Simulation summary

Compound  Space group  Theory  Net moment per formula unit [μB]
CaCu5-type lanthanum pentanickel  P6/mmm, No. 191  RPBE  1.51
orthorhombic CsNa₂BO₃  Pmmn, No. 59  DFT (PBE)  0.00
rhombohedral MnCoIrGe  R-3m, No. 166  r2SCAN meta-GGA  5.02
monoclinic KLiCdO₂  C2/m, No. 12  r2SCAN meta-GGA  0.00
monoclinic Ag₃AlGe₂  P2₁/m, No. 11  r2SCAN meta-GGA  0.00
hexagonal CaBeB  P-6m2, No. 187  DFT (PBE)  0.00
rhombohedral MnRu₂Al  R-3m, No. 166  PBEsol+SOC  0.00
cubic Y₄Pt₃  I-43d, No. 220  r2SCAN meta-GGA  0.00
orthorhombic Tl₈RuP₇O₁₆F₁₆  Amm2, No. 38  r2SCAN+rVV10  3.00
NaV4O8  Cm  r2SCAN+U  5.00
orthorhombic Cs₂TiS₃  Cmcm, No. 63  r2SCAN+rVV10  0.00
Fe3Co2Si3  P63/mcm  DFT (PBE)  5.90
sulvanite-type Cu₃NbTe₄  P-43m, No. 215  DFT (PBE)  0.00
orthorhombic Ti₃RhPt₂Ge₃  Imm2, No. 44  r2SCAN meta-GGA  0.00
trigonal NaIrS₂  P-3m1, No. 164  r2SCAN meta-GGA  0.00
rhombohedral CaMgTe₂  R-3m, No. 166  r2SCAN meta-GGA  0.00